Computed values

We ran vdW-DF-cx on BaPt2Zn4 in I4/mmm and found that its volume of the unit cell is 241.8 Å³ and its number of formula units Z is 2.
We ran vdW-DF3-opt2 on LaGa2Al2 in I4/mmm and found that its unit cell volume (Z = 2) is 202.1 Å³.
When BeZn2Se2Te in P3m1 is calculated with BEEF-vdW, the unit cell volume is 142.2 Å³, the number of atoms in the cell is 6 and the volume per atom is 23.70 Å³.
When ordered BaSn0.5Si0.5S3 in C2 is calculated with HSE06, the unit cell volume (20 atoms) is 550.3 Å³.
When RbCuMnI4 in I-4 is calculated with r2SCAN+U, the cell volume is 603.3 Å³, the number of formula units Z is 2 and the volume per atom is 43.09 Å³.
We ran r2SCAN on Zr4Ga2S in C2/m and found that its conventional cell volume (14 atoms) is 273.3 Å³.
When Xe (xenon) in P63/mmc is calculated with r2SCAN+D3(BJ) (remark: doubtful: two programs disagree under rVV10), the unit cell volume is 122.4 Å³ and the number of atoms in the cell is 2.
When zinc-blende gallium mononitride is calculated with GFN1-xTB (tight binding), the unit cell volume (Z = 4) is 103.3 Å³ and the volume per atom is 12.91 Å³.
When WMo2S2Se2Te2 in P3m1 is calculated with rVV10, the cell volume is 404.9 Å³ and the number of atoms in the cell is 18.
We ran r2SCAN+D3(BJ) on C10H2F4O2S in P-1 and found that its unit cell volume is 440.0 Å³, its number of formula units Z is 2 and its volume per atom is 11.58 Å³.
We ran PBEsol on Zr2N in P42/mnm and found that its unit cell volume (6 atoms) is 94.48 Å³ and its volume per atom is 15.75 Å³.
We ran r2SCAN on PtRu8 in I4/mmm and found that its cell volume (18 atoms) is 247.0 Å³.
We ran r2SCAN-L on KNiF2Cl2 in P4/mmm and found that its volume of the conventional unit cell (Z = 1) is 110.7 Å³.
When Si5C3Ge2 in P3m1 is calculated with PBEsol, the volume of the conventional unit cell (10 atoms) is 135.6 Å³.
When CuCdF5 in C2/m is calculated with SevenNet-0 (machine-learned potential), the conventional cell volume is 194.5 Å³ and the number of formula units Z is 2.
We ran r2SCAN on Mg3Zn3S5Se in P3m1 and found that its unit cell volume is 258.9 Å³, its number of atoms in the cell is 12 and its volume per atom is 21.57 Å³.